First-principles data

| Crystal | Space group | Theory | Remark | Electronic specific-heat coefficient γ [mJ/(mol K²)] |
|---|---|---|---|---|
| Sr2NiAl2Ga | P-6m2 | PBEsol+DMFT | - | 11.652 |
| VMo2CrN4 | P-6m2 | PBEsol+DMFT | - | 11.296 |
| tetragonal AuFe₂WN | P4/mmm, No. 123 | PBEsol+DMFT | not the ground state | 44.040 |
| tetragonal Ni₃IrCa₂P₄ | P4̄m2, No. 115 | PBEsol+DMFT | - | 15.78 |